Compound	Symmetry	Method	Result	experiment
TiVS4	C2/m	r2SCAN meta-GGA	Curie temp. 330 K; T_MFA 488 K; paramagnetic Curie temperature θ_p 488 K; energy width of the spin-wave spectrum 372 meV	-
La5Sn3	I4/mcm, #140	r2SCAN meta-GGA	Curie temp. 326 K; T_MFA 770 K; paramagnetic Curie temperature θ_p 574 K; energy width of the spin-wave spectrum 1090 meV	-
KBaGdWO6	F-43m, #216	r2SCAN meta-GGA	Curie temp. 0.74 K; T_MFA 0.98 K; paramagnetic Curie temperature θ_p 0.98 K; energy width of the spin-wave spectrum 0.11 meV; magnon stiffness constant D 0.35 meV Å²; exchange stiffness parameter 0.01 pJ/m	-
Ba3LaSn2O9	P-3m1, #164	r2SCAN meta-GGA	Curie temp. 73 K; T_MFA 92 K; paramagnetic Curie temperature θ_p 92 K; energy width of the spin-wave spectrum 552 meV	-
BaCrF4	C2/m, #12	r2SCAN+U	Curie temp. 4.0 K; T_MFA 7.5 K; paramagnetic Curie temperature θ_p 7.5 K; energy width of the spin-wave spectrum 1.9 meV; magnon stiffness constant D 1.6 meV Å²; exchange stiffness parameter 0.02 pJ/m	-
LaMnNiGe2	I-4m2, #119	r2SCAN meta-GGA	Curie temp. 522 K; T_MFA 658 K; paramagnetic Curie temperature θ_p 658 K; energy width of the spin-wave spectrum 122 meV	-
Sr2RhIrO6	C2/m, #12	r2SCAN meta-GGA	Curie temp. 89 K; T_MFA 213 K; paramagnetic Curie temperature θ_p 184 K; energy width of the spin-wave spectrum 320 meV	-
Ba2CaSbO6	R-3, #148	r2SCAN meta-GGA	Curie temp. 116 K; T_MFA 162 K; paramagnetic Curie temperature θ_p 162 K; energy width of the spin-wave spectrum 696 meV	-
CaGaF6	Fm-3m, #225	r2SCAN meta-GGA	Curie temp. 83 K; T_MFA 143 K; paramagnetic Curie temperature θ_p 143 K; energy width of the spin-wave spectrum 624 meV	-
Sr3Cr2O8	C2, #5	r2SCAN+U	Curie temp. 21 K; T_MFA 38 K; paramagnetic Curie temperature θ_p 38 K; energy width of the spin-wave spectrum 35 meV; magnon stiffness constant D 47 meV Å²; exchange stiffness parameter 0.21 pJ/m	-
Fe7Se8	P3121	r2SCAN meta-GGA	Curie temp. 677 K; T_MFA 970 K; paramagnetic Curie temperature θ_p -627 K; energy width of the spin-wave spectrum 226 meV; magnon stiffness constant D 1720 meV Å²; exchange stiffness parameter 10 pJ/m	Curie temperature 189 °C, or 462 K (hexagonal 3C)